NdHI2 (space group P63/mmc), +1.5% shear strain between [11-20] and [0001]; MS-PBEl (remark: doubtful: the cells may be in different spin or electronic states, so their differences needn't come from the stated change); largest atomic spin magnetic moment 2.675 μ_B
ferroelectric LiTaO3 (space group R3c), (10-10) biaxial strain, ε = +1.6%; r2SCAN; minimum optical phonon frequency ω_min at the Γ point (imaginary modes negative) 142.0 cm^-1; average high-frequency dielectric constant 4.578; directionally averaged long-wavelength refractive index 2.140 [observed: unstrained LiTaO3 (R3c): electronic permittivity = 4.527 (single crystal, along c, 300 K, polarized infrared reflectivity), refractive index = 2.18 (single crystal, at 633 nm, listed as n0)]
rutile SnO2 (space group P42/mnm), Sn vacancy; HSE06 (remark: v_Sn(0) can rearrange into a lower defect; the host may rearrange around v_Sn(0); the host may rearrange around v_Sn(-1); v_Sn can rearrange into a lower defect); (0/-1) thermodynamic transition level above the valence band edge 1.92 eV; (0/-1) thermodynamic transition level below the conduction band edge 0.92 eV
Mg2SiO4 (space group Fd-3m); Boltzmann equation in r2SCAN; wave-like tunneling fraction of the lattice thermal conductivity at room temperature from the Boltzmann transport equation with r2SCAN 1.95 %; highest-to-lowest directional ratio of lattice thermal conductivity κl at room temperature obtained by solving the BTE with r2SCAN force constants 1.00; lattice thermal conductivity along the least conductive direction at room temperature (BTE, r2SCAN) 33.37 W/mK; mean phonon Γ/ω at room temperature (r2SCAN BTE) 0.79 %; r²SCAN-calculated mean κph at room temperature 33.37 W/mK [observed: Mg2SiO4 (forsterite, Pnma): thermal conductivity = 5.12 W/(m K)]
monoclinic CaSbF5 (space group C2/c); r2SCAN; conduction-band density-of-states effective mass 5.3 m0; 300 K effective density of conduction-band states NC 3e+20 per cm³; CB1–CB2 separation 1.15 eV; valence-band hole effective mass 1.2 m0; effective hole mass for density of states calculations 1.9 m0; effective DOS Nv (T = 300 K) 6.7e+19 per cm³
tetragonal Mn6Ga2C(101) surface (space group P4/mmm), Mn2C-terminated, with MnGa beneath; r2SCAN; workfunction 3.69 eV
orthorhombic Ti3Pd4Au (space group Pmma); r2SCAN; average Bader volume per Ti atom 10.6 Å³; average Bader volume per Pd atom 18.3 Å³; average Bader volume per Au atom 18.8 Å³
orthorhombic RhPSe (space group Pmn21); r2SCAN shifted to the HSE06 gap; long-wavelength limit of the optical refractive index n∞ 3.99; ion-clamped dielectric constant 15.9; refractive index at a wavelength of 589 nm 5.43; Δn(λ → ∞) 0.243; 589 nm birefringence 0.538; direct-transition absorption onset at α = 1 × 10⁴ cm⁻¹ 1.62 eV
NbB/4H-SiC(0001) metal-semiconductor junction; r2SCAN; interfacial energy σ 2.88 J m⁻²
triclinic Eu2B2O5 (space group P-1); r2SCAN; area-averaged γ of the equilibrium crystal shape (ECS) 0.61 J m⁻²; fractional area of the dominant set of symmetry-equivalent faces on the Wulff polyhedron 36 %; equilibrium crystal shape (ECS) flatness 1.49; elongation of the Wulff shape 1.04; degree of sphericity of the equilibrium crystal habit 0.85; energy of formation for a particle 5 nanometres in size -2.888 eV per atom
tetragonal RbSrUO4 (space group I4mm); r2SCAN+U; minimum uranium–oxygen bond distance d_min 2.03 Å; minimum strontium–oxygen bond distance d_min 2.50 Å; minimum rubidium–oxygen bond distance d_min 2.59 Å
NbSe2Br2 (space group P-1), holes; HSE06 + SOC; max. power factor/τ (T = 300 K) 9.5 ×10¹⁰ W/(m K² s); max. power factor/τ (T = 600 K) 16 ×10¹⁰ W/(m K² s); max. power factor/τ (T = 900 K) 17 ×10¹⁰ W/(m K² s)
BaNbO3(111)/InGaO3(0001) interface; r2SCAN+rVV10 (remark: this method failed a lab check: work of separation); work of separation W_sep 3.19 J m⁻²
phenakite-type Li2MoO4, n-type carriers; r2SCAN + SOC (remark: The electrons are so heavy that they may hop rather than move in bands, which the calculation assumes); max. power factor/τ (T = 300 K) 1.8 ×10¹⁰ W/(m K² s); max. power factor/τ (T = 600 K) 2.0 ×10¹⁰ W/(m K² s); max. power factor/τ (T = 900 K) 1.8 ×10¹⁰ W/(m K² s)
orthorhombic CsLa2CuTeS3 (space group Cmcm); r2SCAN+rVV10; average second-order on-site IFC of Cs atoms 31 N/m; average second-order on-site IFC of La atoms 130 N/m; average second-order on-site IFC of Cu atoms 41 N/m; average second-order on-site IFC of Te atoms 73 N/m; average second-order on-site IFC of S atoms 97 N/m
tetragonal Y2NpO6 (space group P42/mnm); r2SCAN shifted to the HSE06 gap; direct-transition absorption onset at α = 1 × 10⁴ cm⁻¹ 3.83 eV; theoretical onset–gap separation (E_onset − E_gap) 0.11 eV; direct-transition absorption onset at α = 10 × 10⁴ cm⁻¹ 4.72 eV; absorption coefficient at 589 nm from direct transitions 0.00 per μm; ideal solar cell efficiency for a 0.5 μm thick absorber with direct absorption only 0.2 %